First-principles data

| compound | symmetry | method | result |
|---|---|---|---|
| Pb2SiGe3 | Cm | DFT (PBE) | unit cell volume 348.2 Å³; number of formula units Z 2 |
| PbTe | P63/mmc | GFN1-xTB (tight binding) | unit cell volume 120.5 Å³; number of atoms in the cell 4 |